First-principles data

crystal	symmetry	theory	cell volume (Z = 1) [Å³]
tetragonal LiZnAlSb2	P-4m2	HSE06 hybrid DFT	122.2